Computed values

## CoPd [#47]
MEAM (force field) results
remark: doubtful: it relaxed to a cell whose proportions differ from the given one's by over 8%
volume of the conventional unit cell (Z = 3): 78.17 Å³